Computed values

PET-OMat-S (machine-learned potential) gives tetragonal Zr3HfCu2 [P4/mmm] a G_VRH of 39.36 GPa, an E_Hill of 105.0 GPa, a stiffness matrix element C11 of 141.9 GPa, a stiffness matrix element C12 of 75.55 GPa, a stiffness matrix element C13 of 94.50 GPa and a stiffness matrix element C33 of 137.4 GPa.
r2SCAN meta-GGA predicts that hexagonal ThRhSn [P-62m] has a real dielectric function ε1(633 nm) of 6.6 and an imaginary part of the dielectric function at 633 nm of 25.